When Fe(100) on top of ZnSe(100), fit 2 is calculated with r2SCAN+rVV10 with HSE06 band edges (remark: this method failed a lab check: a barrier's change between two metals on one substrate), the Schottky barrier height for electrons is 1.12 eV and the Schottky barrier height for holes is 1.22 eV. When Fe on ZnSe is measured, the Schottky barrier for electrons is 1.11 eV (300 K, n-type, highest reported value).

When a CoSi2/SiGe(110) Schottky junction is calculated with r2SCAN with HSE06 band edges, the Schottky barrier height for electrons is 0.72 eV and the Schottky barrier height for holes is 0.31 eV.

When the Ag(111)–CaZrO3(001) (orthorhombic perovskite type) interface is calculated with r2SCAN+rVV10 with HSE06 band edges, the Schottky barrier height for electrons is 2.03 eV.

We ran r2SCAN+rVV10 with HSE06 band edges on CoB(001) on top of Cu2HgSiTe4(001) (remark: this method failed a lab check: a barrier's change between two metals on one substrate) and found that its Schottky barrier height for electrons is 0.37 eV and its Schottky barrier height for holes is 0.32 eV.